DFT (r2SCAN) run on Sr2ZrSnO6 [P21/c, No. 14], at 300 K finished: frequency below which heat is carried (50%) = 65 cm-1, frequency below which heat is carried (90%) = 262 cm-1
DFT (r2SCAN) run on MgTaB4 [Immm, No. 71] finished: interband ε2 (3 eV) = 12, interband ε2 (5 eV) = 8.3
r²SCAN+U run on Lu7BiMo4O24(-131) surface [P1, No. 1] finished: surface energy = 0.8 J/m²
DFT (r2SCAN) run on Mg3Al4 [R-3m] finished: mean Bader basin volume (Mg) = 7.1 Å³, mean Bader basin volume (Al) = 28.4 Å³
r²SCAN+rVV10 run on Ba8PtN2 [C2/c, No. 15] finished: net spin moment (with spin-orbit coupling) = 0.40 μB per formula unit
hybrid DFT (HSE06) run on Ca3SmSb3 [Cc, No. 9] (remark: 4f levels left out) finished: calculated band gap = 0.9 eV
HSE06+SOC run on Si0.125Ge0.875/Si0.75Ge0.25 on Si0.75Ge0.25(001) finished: electron barrier from the first layer into the second = -0.285 eV, hole barrier from the first layer into the second = 0.651 eV, calculated first layer's gap = 0.654 eV, calculated second layer's gap = 1.020 eV
Eliashberg theory (on r²SCAN's linear response, with PBEsol's spin-orbit correction) run on Pd2Te [Pnma, No. 62] finished: Sommerfeld coefficient γ in r2SCAN, with any correction for spin-orbit coupling = 5.17 mJ/(mol K²), superconducting temperature by anisotropic Eliashberg theory in r2SCAN, with any correction for spin-orbit coupling = 0.8 K, electron-phonon coupling λ in r2SCAN, with any correction for spin-orbit coupling = 0.54, superconducting temperature by isotropic Eliashberg theory in r2SCAN, with any correction for spin-orbit coupling = 0.7 K, London penetration depth without defects in r2SCAN, with any correction for spin-orbit coupling = 67 nm, coherence length without defects in r2SCAN, with any correction for spin-orbit coupling = 539 nm
DFT (r2SCAN) run on ScRh2PdB [P4/mmm, No. 123] (remark: metallic, and in good metals electrons carry most of the heat) finished: bulk over shear modulus = 2.27, longitudinal sound speed = 6.02 km/s, transverse sound speed = 3.17 km/s, mean sound speed = 3.55 km/s, Debye temperature = 439 K, minimum lattice thermal conductivity = 1.2 W/(m K)
DFT (r2SCAN) run on CaTaF7 [P21/m, No. 11] finished: elastic constant (C46) = 1.7 GPa
DFT-PBEsol run on Zr3Ti3GaSb2 [P-62m, No. 189], Hf(Ti) defect, 16.7% Hf finished: density of states within about 0.4 eV of the Fermi level = 0.584 states/eV per atom
DFT (r2SCAN) run on NdPd4As2 [P42/mnm] finished: ratio of the second-greatest to the greatest of the three principal plasma energies = 0.63, share of sunlight that a flat surface absorbs = 41 %, transmittance of daylight through a film 10 nm thick = 34 %, plasmonic quality −ε1/ε2 at 633 nm = 0.41, reflectance at 633 nm = 59 %, contrast of the reflectance between polarisations at 633 nm = 9 points
r²SCAN with HSE06 band edges run on Al8SbAs7 [F-43m, No. 216], V(Al) defect, site 16e at 0.13 0.13 0.13, in the growth that favours it most (remark: further charges may be stable) finished: formation energy with Fermi level at valence band top (charge -3) = 6.53 eV
hybrid DFT (HSE06) run on BaSr3Si2O8 [P-1, No. 2] finished: calculated band gap = 6.4 eV
DFT (r2SCAN) run on YCuSb2 [P4/nmm, No. 129] finished: superconducting gap = 0.042 meV, London penetration depth = 46 nm, coherence length = 3000 nm, Sommerfeld coefficient with phonon enhancement = 4.3 mJ/(K² mol of formula units), states of both spins at Fermi level = 0.32 per eV per atom, plasma energy = 5.1 eV
DFT (r2SCAN) run on Ti3VN4 [Cmmm], (201) surface, ending in Ti3VN4 over Ti3VN4 finished: moment within spheres of topmost atoms (V) = 1.36 μB